DFT results

- IrBiP (P21/c), at 300 K: r²SCAN phonon thermal conductivity (κph) 22 W m-1 K-1, isotope-pure lattice thermal conductivity (LTC) 22 W m-1 K-1, phonon thermal conductivity for a grain size of 100 nm 8.9 W m-1 K-1, thermal diffusivity of the lattice 11 mm²/s, heat capacity at constant volume (Cv) 1.90 MJ/(m³ K), anharmonic phonon linewidth as a percentage of phonon frequency (weighted by heat capacity) 0.49